We ran PBE on hexagonal LuPdZn (P-62m) and found that its net magnetic moment is 0.00 μB/formula unit.
We ran r2SCAN+U on Cu3TiO4 (Pnnm) and found that its total magnetic moment is 0.00 μB per formula unit.